Within r2SCAN meta-GGA, chalcopyrite ZnSiSb2 is found to have a unit cell volume of 440.3 Å³ and a number of atoms in the cell of 16.
NbMo3S8 in Pmm2 was studied in r²SCAN+D3(BJ), where its cell volume (Z = 1) equals 217.8 Å³ and its volume per atom equals 18.15 Å³.
Ca3MgTe4 in Cmmm was studied in r2SCAN meta-GGA, where its volume of the conventional unit cell (16 atoms) equals 495.4 Å³.
TiAl3-type TaPd3 was studied in DFT (PBE), where its unit cell volume (8 atoms) equals 124.3 Å³.
YCuAu2 in I4/mmm was studied in MACE-MPA-0 (machine-learned potential), where its volume of the unit cell equals 157.1 Å³ and its number of formula units Z equals 2.
Nb6AlSiC4 in P-6m2 was studied in DFT (PBE), where its unit cell volume (Z = 1) equals 159.2 Å³ and its volume per atom equals 13.26 Å³.
Within DFT (PBEsol), MgZr2N in R3m is found to have a cell volume (hexagonal axes) of 212.9 Å³ and a number of atoms in the cell of 12.
Mg5Au2Ga in Pbam was studied in r2SCAN meta-GGA, where its cell volume V (Z = 2) equals 296.5 Å³.
Rb2AgVSe4 in Fddd was studied in r²SCAN+rVV10, where its cell volume equals 1928 Å³, its number of formula units Z equals 8 and its volume per atom equals 30.12 Å³.
Within DFT (PBEsol), InO in I4/mmm is found to have a cell volume V (8 atoms) of 145.4 Å³.
MgLu3O in Pm-3m was studied in N12, where its volume of the unit cell (Z = 1) equals 102.7 Å³.
CoSbS3 in C2/m was studied in DFT-LDA, where its unit-cell volume equals 373.0 Å³ and its number of formula units Z equals 4.
AgAl in P4/mmm was studied in DFT (PBEsol), where its unit-cell volume equals 32.26 Å³ and its number of formula units Z equals 1.
Within DFT (PBE), YTe in P63/mmc is found to have a volume of the unit cell (Z = 2) of 118.8 Å³ and a volume per atom of 29.69 Å³.
Sr2Pt3O8 in R-3m was studied in DFT (PBE), where its unit-cell volume (hexagonal axes, 39 atoms) equals 572.5 Å³.
Within DFT (PBE), NaLi3O2 in Pn-3m is found to have a conventional cell volume (12 atoms) of 122.3 Å³.
Within PET-MAD-S 1.6 (machine-learned potential), La4InGa3 in R-3m is found to have a cell volume V (hexagonal axes, 24 atoms) of 662.3 Å³ and a volume per atom of 27.59 Å³.
Within r²SCAN+rVV10, magnesite (MgCO3) in R-3c is found to have a cell volume (hexagonal axes, Z = 6) of 273.6 Å³.
Within r2SCAN meta-GGA, TiNb2Al in Fm-3m is found to have a volume of the conventional unit cell (Z = 4) of 276.0 Å³.
Ca2RuGaN in P4/mmm was studied in r²SCAN+SOC, where its conventional cell volume (5 atoms) equals 93.26 Å³.
HO in P41212 was studied in SevenNet-l3i5+D3(BJ) (machine-learned potential), where its cell volume (16 atoms) equals 122.9 Å³.
Within r²SCAN+U, LaCeCuO4 in P3m1 is found to have a unit cell volume of 113.4 Å³, a number of atoms in the cell of 7 and a volume per atom of 16.20 Å³.
HfNbTa2Ge2 in Cmcm was studied in MACE-MPA-0 (machine-learned potential), where its unit-cell volume (Z = 4) equals 429.4 Å³.
Ti2SeBr4 in Imm2 was studied in r²SCAN+U+rVV10, where its unit cell volume equals 367.2 Å³ and its number of formula units Z equals 2.
Within r2SCAN meta-GGA, Sc2SeI4 in I4/mmm is found to have a conventional cell volume (14 atoms) of 426.2 Å³.
Rh2Ni2Mg3In in Fmmm was studied in DFT-LDA, where its unit cell volume (Z = 4) equals 449.5 Å³ and its volume per atom equals 14.05 Å³.
MnRh3Al2 in P4/mmm was studied in r2SCAN meta-GGA, where its unit cell volume (Z = 1) equals 81.06 Å³.
Within DFT-LDA, Sr2TaO4 in I4/mmm is found to have a unit-cell volume (Z = 2) of 195.9 Å³ and a volume per atom of 13.99 Å³.
Within r2SCAN meta-GGA, CdInGaSe4 in P222 is found to have a volume of the conventional unit cell of 193.4 Å³, a number of formula units Z of 1 and a volume per atom of 27.63 Å³.
Within vdW-DF2, In2Ga2PSb3 in P3m1 is found to have a volume of the conventional unit cell of 271.6 Å³ and a number of formula units Z of 1.
Within r2SCAN meta-GGA, Er3Ga5 in Pnma is found to have a conventional cell volume (32 atoms) of 649.6 Å³.
TlGeI3 in R3m was studied in DFT-LDA, where its unit cell volume (hexagonal axes) equals 564.5 Å³ and its number of atoms in the cell equals 15.